Q: What does r2SCAN+rVV10 give for the 2D heterostructure MoSeS/PtSe2?
A: The binding energy is 16.1 meV/Å², the spacing is 3.40 Å and the interface dipole is 0.0355 eV.

Q: What does r2SCAN+U give for monoclinic BaV3O8 (P2_1/m)?
A: The highest phonon frequency is 1061 cm-1, the highest longitudinal phonon frequency at gamma is 1056 cm-1, the mean phonon frequency is 384 cm-1, the Debye temperature of the mean phonon frequency is 737 K, the widest phonon gap is 241 cm-1 and the zero point energy is 71.4 meV/atom.

Task: estimate the r2SCAN+rVV10 result for Np-237 Moessbauer spectrometry of monoclinic Tl3NpS3 (P2_1/m).
Answer: isomer shift against NpAl2 (Np) 18 mm/s

Q: What does r2SCAN+rVV10 give for a-In2O3-SnO2-SiO2 (30.7 mol% In2O3 and 28.8 mol% SiO2, balance SnO2) (remark: a learned potential made the glass)?
A: The density is 5.77 g/cm³.

Q: What does r2SCAN+U give for orthorhombic MnPuO4 (Cmmm)?
A: The volume is 12.3 Å³ per atom.

Q: What does r2SCAN+rVV10 give for monoclinic K3YSb2Te6 (C2/m)?
A: The electron effective mass is 0.46 electron masses.

Task: estimate the PET-MAD-S 1.6 (machine-learned potential) result for orthorhombic SrAgZnAl2 (Imm2).
Answer: lowest optical phonon at the zone centre (negative if imaginary) 84.50 cm⁻¹

Task: estimate the r2SCAN result for tetragonal Ba9Ge4O (I4/m).
Answer: shear modulus 15.4 GPa, Young's modulus 38.8 GPa, Poisson ratio 0.26, density 5.03 g/cm³, hydrostatic bulk modulus 26.3 GPa and universal anisotropy index 0.15

Task: estimate the r2SCAN result for Hf3RhZn2 (P4/mmm).
Answer: elastic constant (C11) 186 GPa, elastic constant (C12) 131 GPa, elastic constant (C13) 120 GPa, elastic constant (C33) 176 GPa, elastic constant (C44) 60.3 GPa and elastic constant (C66) 78.0 GPa

Task: estimate the r2SCAN+rVV10 result for orthorhombic Y3CTe2 (Immm).
Answer: interband ε2 (3 eV) 8.6 and interband ε2 (5 eV) 8.8

Task: estimate the r2SCAN+rVV10 result for La6Bi2Te3S (C2/m).
Answer: band centre from the Fermi level (filled shells, S 3p) -4.70 eV

Task: estimate the r2SCAN result for triclinic LiC2HO2 (P-1).
Answer: lowest optical phonon at the zone centre (negative if imaginary) 108.3 cm⁻¹, mean electronic relative permittivity 2.656 and long-wavelength refractive index (mean over directions) 1.630

Task: estimate the r2SCAN with HSE06 band edges result for O_S in tetragonal Cd5OS4 (I-4m2) (4f (0, 0.5, 0.66), growth limit minimizing the defect's ΔHf).
Answer: formation energy with Fermi level in mid gap 0.24 eV

Task: estimate the r2SCAN result for Pr3Ni2B2N3 (I4/mmm).
Answer: phonon-limited resistivity at 300 K along the best direction 41.45 μΩ cm

Q: What does r2SCAN give for HgGa2SiAs4 (I-4)?
A: The magnetic moment is 0.00 μB per atom.

Task: estimate the r2SCAN result for AgZn7Al12 (R-3).
Answer: unscreened plasma energy of free electrons 7.09 eV, least unscreened plasma energy over polarisations 6.50 eV, lowest plasmon 14.35 eV, plasmonic quality −ε1/ε2 at 633 nm 2.6, sunlight absorbed by an opaque piece 10 % and daylight through a 10 nm film 11 %

Task: estimate the r2SCAN result for the (112) surface of Pt4Cu3Ge (I4/mmm).
Answer: surface energy 1.70 J/m²

Q: What does r2SCAN give for rhombohedral CaOsF6 (R-3)?
A: The mean Bader charge (Ca) is 1.72 e, the mean Bader charge (Os) is 2.39 e and the mean Bader charge (F) is -0.68 e.

Q: What does r2SCAN+U give for rhombohedral V3O3(PO4) (R3m)?
A: The volume is 11.7 Å³ per atom.

Task: estimate the r2SCAN+rVV10 result for a-Al2O3-SiO2 (42.9 mol% Al2O3, balance SiO2) (remark: a learned potential made the glass).
Answer: density 2.761 g/cm³, Young's modulus 109.226 GPa, mean coordination of the cations 4.305, mean bond length 1.737 Å and formation energy -3.069 eV/atom

Task: estimate the HSE06 result for cubic MgTiCuZn (F-43m) (under biaxial strain of +3% in the (110) plane) (remark: without LO-TO splitting).
Answer: highest zone-center phonon 286 cm⁻¹

Task: estimate the r2SCAN with HSE06 band edges result for Sb_Sn in monoclinic Li2ZnSnSe4 (Pc).
Answer: transition level above valence band (+1/0) 1.32 eV, transition level below conduction band (+1/0) 1.26 eV, transition level above valence band (0/-1) 1.86 eV and transition level below conduction band (0/-1) 0.72 eV

Task: estimate the r2SCAN result for trigonal Hf3ZrP4 (P3m1).
Answer: elastic constant (C11) 228 GPa, elastic constant (C12) 101 GPa, elastic constant (C13) 106 GPa, elastic constant (C33) 271 GPa, elastic constant (C44) 135 GPa and elastic constant (C14) -0.1 GPa

Task: estimate the r2SCAN+rVV10 result for hexagonal Ni2SnTe2 (P6_3/mmc).
Answer: permittivity at 633 nm (ε1) 1.0 and permittivity at 633 nm (ε2) 14

Q: What does r2SCAN give for cubic ScNbCoRu (F-43m)?
A: The electrons per atom (filled shells, Ru 4d) is 7.4 and the band centre from the Fermi level (filled shells, Ru 4d) is -2.81 eV.

Task: estimate the r2SCAN result for orthorhombic Hf (hafnium) (Fmm2).
Answer: states at the Fermi level 1.23 per eV per atom

Task: estimate the r2SCAN result for tetragonal Co2VIn (P4/mmm).
Answer: magnetic moment 0.07 μB per atom

Q: What does r2SCAN give for tetragonal ScMg3Pt12 (P4/mmm)?
A: The states at Fermi level with spin-orbit coupling is 0.87 per eV per atom and the cohesive energy with spin-orbit coupling is 5.15 eV/atom.

Q: What does r2SCAN+rVV10 shifted to the HSE06 gap give for monoclinic GeSb4S7 (P2_1/m)?
A: The refractive index at 589 nm (nearly perpendicular to the ab plane) is 3.45, the refractive index at 589 nm (at 5° from a) is 4.19 and the refractive index at 589 nm (along b) is 4.45.

Q: What does r2SCAN give for Rh5Ir6Zn (Immm)?
A: The field gradient Vzz (Zn) is 0.28 ×10²¹ V/m², the field gradient's asymmetry (Zn) is 0.04, the quadrupole coupling size (Zn) is 0.815 MHz and the highest NQR line (Zn) is 0.244 MHz.

Q: What does r2SCAN+rVV10 give for tetragonal Ag2CdGeTe4 (I-42m)?
A: The bulk over shear modulus is 3.44, the longitudinal sound speed is 3.27 km/s, the transverse sound speed is 1.50 km/s, the mean sound speed is 1.69 km/s, the Debye temperature is 159 K and the minimum lattice thermal conductivity is 0.35 W/(m K).

Task: estimate the PBEsol result for trigonal Ba3SrTa2O9 (P-3m1) (under biaxial strain of +1.2% in the (10-10) plane).
Answer: lowest optical phonon at the zone centre (negative if imaginary) -105.5 cm⁻¹